According to DFT-r2SCAN, Zr6Si2B (P-62m, hexagonal) has a bulk modulus B_0 of 132 GPa. At the DFT-HSE06 level, a substitutionally disordered alloy of AgIn(Te0.9Se0.1)2 (I-42d, tetragonal) shows a calculated band gap E_g of 0.9 eV. At the r2SCAN+rVV10 level, PtPS (Pbcn, orthorhombic) shows an E_hull of 12 meV per atom, an atomisation energy per atom of 4.86 eV atom⁻¹, a density of 7.70 g cm⁻³ and a DFT+SOC formation energy of -0.585 eV atom⁻¹. At the r2SCAN with HSE06's shift level, a-Sn–Zn–In–O (17.7 at.% Sn, 14.1 at.% Zn, 7.5 at.% In and 60.7 at.% O) (remark: a learned potential made the glass) shows a refractive index at 633 nm of 2.086. At the r2SCAN+U and HSE06 level, LaCr3(BO3)4 (lanthanum chromium borate) (R32, rhombohedral) shows an ω_LO,max of 1451 1/cm. At the DFT-r2SCAN level, a (010)-oriented CsBeAsO4 surface (Pna21, orthorhombic) (terminated by O over Cs, O and Be, from the bulk band edges) shows a surface electron affinity χ of 0.9 eV. According to DFT-r2SCAN, Mg2Rh2Ge (P4/mbm) has a mean Bader basin volume V_Bader of Mg of 6.1 Å³, a mean Bader basin volume V_Bader of Rh of 25.6 Å³ and a mean Bader basin volume V_Bader of Ge of 19.0 Å³. At the DFT-r2SCAN level, TaRh8 (I4/mmm, tetragonal) shows a volume per atom of 14 Å³ per atom. According to DFT-r2SCAN, Tl2UO2(TeO3)2 (P21/c, monoclinic) has a r2SCAN band gap before spin-orbit correction of 1.91 eV. According to DFT (LDA), GeS2 (germanium disulfide) (P63/mmc, hexagonal) (remark: doubtful: it includes the strain energy of another functional's geometry) has an E_form of 0.0 eV atom⁻¹. In the lab, GeS2 (phase not stated) shows a formation enthalpy of -125.4 kJ/mol (298 K). According to DFT-r2SCAN, Ag4SbS4 (Cmcm, orthorhombic) has a real relative permittivity (n² − k²) at 633 nm of 7.1 and an imaginary dielectric function ε_2(633 nm) of 2.4. According to DFT-r2SCAN, Zr2Sb (C2/m, monoclinic) has a real relative permittivity (n² − k²) at 633 nm of 2.8 and an imaginary dielectric function ε_2(633 nm) of 20. According to DFT-r2SCAN, BaIn3Sn (Imm2, orthorhombic) has a V_zz at the Ba nucleus of -1.82 ×10²¹ V/m², an asymmetry parameter of the electric field gradient at Ba of 0.71, an absolute value of the nuclear quadrupole coupling constant of barium of 10.4 MHz, a highest-frequency Ba NQR line of 5.61 MHz, a V_zz at the Sn nucleus of 1.96 ×10²¹ V/m² and an asymmetry parameter of the electric field gradient at Sn of 0.52. According to r2SCAN+rVV10 with HSE06 band edges, a SrNb2O6(010)/GaSb(110) junction has a valence band step from the substrate to the film of -3.94 eV and a conduction band step from the substrate to the film of -0.04 eV. According to r2SCAN and PBEsol+U, GaCr3HfSe8 (R3m) has an elastic stiffness constant C11 of 104 GPa, an elastic stiffness constant C12 of 36.1 GPa, an elastic stiffness constant C13 of 30.8 GPa, an elastic stiffness constant C33 of 103 GPa, an elastic stiffness constant C44 of 27.7 GPa and an elastic stiffness constant C14 of 6.2 GPa. According to DFT-r2SCAN, Mg6Zn5 (C2/m, monoclinic) has a L* value of 92, an a* of 0.00, a b* of 1 and a CIELAB chroma C* of 1. According to r2SCAN+rVV10, C8H13CdCl2N5O4 (P-1) has an elastic stiffness constant C45 of -2.0 GPa, an elastic stiffness constant C46 of -0.8 GPa and an elastic stiffness constant C56 of -1.5 GPa. According to DFT-r2SCAN, a neutral missing Co atom (v_Co) in Heusler Co2FeGe (Fm-3m, cubic) (cobalt-rich environment) has a defect formation energy (no ionic relaxation) of 1.01 eV and a Δμ_tot of -3 Bohr magnetons. At the r2SCAN+rVV10 level, La6CSe3S2 (C2/m, monoclinic) shows a L* value of 46, an a* of 6, a b* of -5 and a CIELAB chroma C* of 8. According to DFT-r2SCAN, Pr5Sn3 (I4/mcm, tetragonal) has an elastic stiffness constant C11 of 107 GPa, an elastic stiffness constant C12 of 42.9 GPa, an elastic stiffness constant C13 of 28.1 GPa, an elastic stiffness constant C33 of 68.8 GPa, an elastic stiffness constant C44 of 11.8 GPa and an elastic stiffness constant C66 of 36.2 GPa. At the r2SCAN+rVV10 with HSE06 band edges level, substitutional O on the Br site (O_Br) in RbAuBr4 (rubidium tetrabromoaurate) (P21/c, monoclinic) (4e (0.46, 0.7, 0.33)) shows a full width at half maximum of the emission band at 300 K for hole capture at charge -1 of 0.38 eV. At the DFT-r2SCAN level, Tl3Cr2PaS6 (C2/m, monoclinic) shows a density of states at the Fermi level of 0.36 per eV per atom. According to r2SCAN with HSE06 band edges, substitutional Li on the Ca site (Li_Ca) in sphene (calcium titanium silicate) (C2/c, monoclinic) (at the chemical potential limit most favorable to the defect) has a ΔE_f(q = +2) with the Fermi energy at the VBM of 0.27 eV, a ΔE_f(q = 0) with the Fermi energy at the VBM of 1.94 eV and a ΔE_f(q = -1) with the Fermi energy at the VBM of 3.08 eV. According to r2SCAN+rVV10 with HSE06 band edges, substitutional P on the N site (P_N) in C10H8CdN6S2 (Cmce, orthorhombic) (Wyckoff position 16g (0.17, 0.08, 0.15), in equilibrium with the host's decomposition products) has a ΔE_f(q = 0) with the Fermi energy at the VBM of 2.78 eV and a ΔE_f(q = -1) with the Fermi energy at the VBM of 6.20 eV. At the r2SCAN+rVV10 level, a (001)-oriented NaP15 surface (P-1, triclinic) (terminated by P over 2 P, 2 P, P and P) shows a shift of the outer P atoms toward the vacuum, relative to the slab midplane of 0.02 Å. According to r2SCAN+U, NbVO4 (C2/m) has a V_zz at the Nb nucleus of 2.68 ×10²¹ V/m², an asymmetry parameter of the electric field gradient at Nb of 0.95, an absolute value of the nuclear quadrupole coupling constant of niobium of 20.7 MHz, a highest-frequency Nb NQR line of 3.19 MHz, a V_zz at the V nucleus of -7.77 ×10²¹ V/m² and an asymmetry parameter of the electric field gradient at V of 0.19. According to r2SCAN+rVV10, Fm-3m Pd(111) on R-3m Ba3P2O8(0001) has a shortest film–substrate distance of 2.77 Å and an interface dipole potential step ΔV of 2.42 eV. At the DFT-r2SCAN level, Al4Si (I4/m, tetragonal) shows a r2SCAN resistivity of a square wire of width 8 nm at 300 K, including any spin-orbit correction of 11.7 μΩ·cm, a Drude relaxation time at 300 K (r2SCAN, with any spin-orbit correction) of 7.3 fs, an electrical resistivity due to phonon scattering at 77 K in the Ziman approximation, using r2SCAN with any correction for spin-orbit interaction of 0.61 μΩ·cm, a bare plasma frequency from the r2SCAN functional, after any correction for spin-orbit effects of 11.51 eV, a relative increase in electron-phonon resistivity with temperature at 300 K in r²SCAN (spin-orbit correction included, if any) of 0.382 % per K and a ρ_max/ρ_min over directions (r2SCAN, SOC-corrected where applicable) of 1.02. At the DFT-r2SCAN level, Ag2Au4Zn3 (C2/m, monoclinic) (remark: metallic, and in good metals electrons carry most of the heat) shows a B/G of 4.93, a longitudinal sound velocity of 3.43 km s⁻¹, a v_t of 1.37 km s⁻¹, a mean sound velocity v_m of 1.55 km s⁻¹, a θ_Debye of 183 K and a minimum lattice thermal conductivity of 0.54 W/m·K. According to DFT-HSE06, AgSbF7 (Pnma, orthorhombic) has a calculated band gap E_g of 2.9 eV. At the DFT-r2SCAN level, Sr2VWO6 (P4/mmm, tetragonal) shows a volume per atom of 12 Å³ per atom. According to DFT-r2SCAN, Ta7W (R-3m, rhombohedral) has a volume-specific absorption cross-section σ_abs/V of a small sphere in H₂O (400–700 nm) of 16 μm²/μm³ and a volume-specific absorption cross-section σ_abs/V of a small sphere in H₂O (700–1350 nm) of 5.2 μm²/μm³.